antiperovskite Y3SnC by r2SCAN -> D(E_F) with spin-orbit interaction 0.44 per eV per atom
Rh2Zn3Sn2 (P63/mmc) by r2SCAN -> D(E_F) with spin-orbit interaction 0.42 per eV per atom
NbRh2Au (Pmmn, #59) by r2SCAN -> D(E_F) with spin-orbit interaction 0.60 per eV per atom
Ti4Ta2Nb5 (P-1, #2) by r2SCAN -> D(E_F) with spin-orbit interaction 1.47 per eV per atom, cohesive energy with SOC 5.91 eV per atom
Y6PTe3S2 (C2/m) by r²SCAN+rVV10 -> D(E_F) with spin-orbit interaction 0.30 per eV per atom
Ca2Ni3CuSb4 (P-4m2, #115) by r2SCAN -> D(E_F) with spin-orbit interaction 0.42 per eV per atom
La2Pt2Te (P4/mbm) by r²SCAN+rVV10 -> D(E_F) with spin-orbit interaction 0.31 per eV per atom
Ca2Ir2In (Immm, #71) by r2SCAN -> D(E_F) with spin-orbit interaction 0.49 per eV per atom
CaHfZrIr2 (I-4m2, #119) by r2SCAN -> D(E_F) with spin-orbit interaction 0.63 per eV per atom, cohesive energy with SOC 6.10 eV per atom
Ti5GaSn2 (I4/mcm, #140) by r2SCAN -> D(E_F) with spin-orbit interaction 0.91 per eV per atom
Hf3Ti3NiSb2 (P-62m, #189) by r2SCAN -> D(E_F) with spin-orbit interaction 0.66 per eV per atom
Sr3TaP4 (Pnma, #62) by r²SCAN+rVV10 -> D(E_F) with spin-orbit interaction 0.08 per eV per atom
Sr3In2Bi3 (Cmcm) by r²SCAN+rVV10 -> D(E_F) with spin-orbit interaction 0.22 per eV per atom
Ba2Au4Ga3Al (P-4m2, #115) by r2SCAN -> D(E_F) with spin-orbit interaction 0.49 per eV per atom
Sr3Au2Ga9 (Immm, #71) by r2SCAN -> D(E_F) with spin-orbit interaction 0.30 per eV per atom
TiTaCuAu (P4mm, #99) by r2SCAN -> D(E_F) with spin-orbit interaction 0.44 per eV per atom
LiMnUSe4 (Imma, #74) by r²SCAN+rVV10 -> D(E_F) with spin-orbit interaction 0.51 per eV per atom
Mn2IrBr8 (C2/m, #12) by r²SCAN+U+rVV10 -> D(E_F) with spin-orbit interaction 0.19 per eV per atom
TaCoAs (P-62m) by r2SCAN -> D(E_F) with spin-orbit interaction 0.70 per eV per atom
Ti2VPtC (P4/mmm) by r2SCAN -> D(E_F) with spin-orbit interaction 0.51 per eV per atom, cohesive energy with SOC 6.12 eV per atom
Rh5Sn (C2/m) by r2SCAN -> D(E_F) with spin-orbit interaction 1.25 per eV per atom
HfTi2SnC (P4/mmm) by r2SCAN -> D(E_F) with spin-orbit interaction 0.39 per eV per atom
SrZrSb2 (R-3m, #166) by r²SCAN+rVV10 -> D(E_F) with spin-orbit interaction 0.19 per eV per atom
PtBiAs (P213, #198) by r2SCAN -> D(E_F) with spin-orbit interaction 0.10 per eV per atom